First-principles data

HfAuAl (#187) by DFT (r2SCAN) -> unit cell volume 53.72 Å³, number of atoms in the cell 3, volume per atom 17.91 Å³
CoCuNi4Al8 (#10) by DFT (r2SCAN) -> unit cell volume (Z = 1) 182.3 Å³, volume per atom 13.02 Å³
hexagonal niobium diboride by PBE0 -> volume of the conventional unit cell (3 atoms) 27.30 Å³
silicon disulfide (SiS2) (#136) by MACE-MPA-0 (machine-learned potential) (remark: doubtful: it relaxed to a cell whose proportions differ from the given one's by over 8%) -> unit cell volume (6 atoms) 113.7 Å³, volume per atom 18.94 Å³
tetragonal BaO2 (I4/mmm) by r2SCAN+D4 -> volume of the unit cell 98.63 Å³, number of formula units Z 2
Ga2Te2Se (#9) by DFT-PBE -> unit cell volume (20 atoms) 630.1 Å³
TaVN (#129) by DFT-PBE -> cell volume V 70.32 Å³, number of formula units Z 2
La2MgSn2 (P4/mbm) by DFT (r2SCAN) -> conventional cell volume (Z = 2) 303.6 Å³
Sr3Sc4O9 (#146) by hybrid DFT (HSE06) -> volume of the unit cell (hexagonal axes) 659.8 Å³, number of atoms in the cell 48
SrZrN2 (#166) by DFT (r2SCAN) -> volume of the unit cell (hexagonal axes, 12 atoms) 174.9 Å³
TlAgPbAs2S5 (P-1) by DFT (r2SCAN) -> cell volume V (Z = 2) 496.2 Å³
TaCl2F2 (#71) by r2SCAN+rVV10 -> unit cell volume 376.8 Å³, number of atoms in the cell 20, volume per atom 18.84 Å³
ScV2N2Cl (P-6m2) by PET-OMat-S (machine-learned potential) -> cell volume V 75.56 Å³, number of atoms in the cell 6, volume per atom 12.59 Å³
GaBP2 (Pmc21) by DFT (r2SCAN) -> conventional cell volume 124.9 Å³, number of atoms in the cell 8
PbHg5S2Te4 (#156) by DFT-PBEsol -> unit-cell volume (Z = 1) 394.8 Å³
LaHg2 (#191) by SevenNet-0 (machine-learned potential) -> unit cell volume 81.24 Å³, number of atoms in the cell 3
SrNiPtSn2 (#129) by DFT-PBEsol -> conventional cell volume (Z = 2) 216.4 Å³, volume per atom 21.64 Å³
CaPdGa2Pb (#107) by HSE03 -> volume of the conventional unit cell (10 atoms) 221.9 Å³, volume per atom 22.19 Å³
GaAl2As3 (#164) by DFT-PBE -> unit cell volume 228.2 Å³, number of atoms in the cell 12
BaCu2As2 (P4/nmm) by DFT (r2SCAN) -> unit cell volume (10 atoms) 199.0 Å³, volume per atom 19.90 Å³
OsPtP4 (#14) by DFT (r2SCAN) -> cell volume V 190.1 Å³, number of formula units Z 2
cesium tin chloride (CsSnCl3) (#62) by r2SCAN+rVV10 -> unit-cell volume 666.8 Å³, number of formula units Z 4
CaZn9Co2 (P6/mmm) by DFT-PBEsol -> unit cell volume (Z = 1) 173.8 Å³
NaSiO(OH)3 (#146) by r2SCAN+rVV10 -> unit cell volume (hexagonal axes) 285.9 Å³, number of atoms in the cell 27
Ta6MoW4Ru (#44) by DFT-PBEsol -> conventional cell volume (Z = 2) 391.2 Å³
BaSrScHfO6 (F-43m) by r2SCAN+rVV10 -> unit cell volume 566.0 Å³, number of atoms in the cell 40
La4Pt2Cu3Ag3 (#42) by r2SCAN+rVV10 -> volume of the conventional unit cell 1075 Å³, number of atoms in the cell 48, volume per atom 22.39 Å³
KTlBr4 (#88) by r2SCAN+rVV10 -> unit cell volume 834.2 Å³, number of formula units Z 4
B2 ScCd (#221) by DFT (r2SCAN) -> volume of the conventional unit cell 43.66 Å³, number of atoms in the cell 2
aluminum telluride (Al2Te3) (#146) by DFT-PBEsol -> conventional cell volume (hexagonal axes) 928.6 Å³, number of formula units Z 6
Ti13W4N19 (#164) by DFT (r2SCAN) -> conventional cell volume 361.8 Å³, number of formula units Z 1
CsAu2F7 (#41) by DFT (r2SCAN) -> volume of the unit cell (Z = 4) 761.6 Å³